Calculated properties

Q: What does HSE06 give for NH<sub>4</sub>VO<sub>3</sub> (space group Pbcm)?
A: The computed least direct gap is 4.78 eV and the computed band gap with spin-orbit coupling is 4.70 eV.

Task: estimate the HSE06 result for SO2Cl2 (space group Fdd2).
Answer: computed least direct gap 5.24 eV

Task: estimate the HSE06 result for BaYCuFeO5 (space group P4mm).
Answer: computed least direct gap 3.27 eV

Q: What does HSE06 give for the potassium lanthanum copper selenide KLa<sub>2</sub>CuSe<sub>4</sub> (space group Cmcm)?
A: The computed least direct gap is 1.87 eV and the computed band gap with spin-orbit coupling is 1.77 eV.

Task: estimate the r²SCAN result for the potassium copper palladium fluoride K<sub>3</sub>CuPd<sub>2</sub>F<sub>9</sub> (space group C2/m).
Answer: computed least direct gap 0.93 eV

Q: What does r²SCAN+rVV10 give for PtO<sub>2</sub>(NO<sub>2</sub>)(NO<sub>3</sub>) (space group P-3)?
A: The computed least direct gap is 0.98 eV.

Q: What does HSE06 give for orthorhombic SnS (space group Pnma)?
A: The computed least direct gap is 1.65 eV.
Experiment gives it a smallest direct gap of 1.3 eV (orthorhombic, bulk).

Task: estimate the HSE06 result for the sodium rhodium plutonium sulfide Na<sub>3</sub>Rh<sub>2</sub>PuS<sub>6</sub> (space group C2/m).
Answer: computed least direct gap 1.76 eV

Q: What does r²SCAN give for NaScSiS4 (space group P21/m)?
A: The computed least direct gap is 2.27 eV.

Task: estimate the HSE06 result for MgCdSe2 (space group P3m1).
Answer: computed least direct gap 2.36 eV, computed band gap with spin-orbit coupling 2.23 eV and computed least direct gap with spin-orbit coupling 2.23 eV

Task: estimate the HSE06 result for the sodium lead indium fluoride NaPbInF<sub>6</sub> (space group P4<sub>2</sub>nm).
Answer: computed least direct gap 6.05 eV, computed band gap with spin-orbit coupling 5.64 eV and computed least direct gap with spin-orbit coupling 5.65 eV

Q: What does HSE06 give for the lithium cerium yttrium sulfide Li<sub>3</sub>CeY<sub>2</sub>S<sub>6</sub> (space group C2/m)?
A: The computed least direct gap is 2.69 eV.

Task: estimate the HSE06 result for RbNaTeBr<sub>6</sub> (space group P312).
Answer: computed least direct gap 3.27 eV, computed band gap with spin-orbit coupling 2.89 eV and computed least direct gap with spin-orbit coupling 2.91 eV

Q: What does HSE06 give for the sodium palladium phosphide Na<sub>6</sub>PdP<sub>2</sub> (space group R-3m)?
A: The computed least direct gap is 0.95 eV and the computed band gap with spin-orbit coupling is 0.79 eV.

Task: estimate the HSE06 result for MgGaAlSnAs<sub>4</sub> (space group I-4).
Answer: computed least direct gap 1.58 eV

Q: What does QSGW give for rock-salt BaO (space group Fm-3m) (on the r2SCAN structure)?
A: The computed least direct gap is 5.37 eV.
In the lab, it shows a smallest direct gap of 3.98 eV (NaCl type, single crystal, 2 K, direct gap at X point).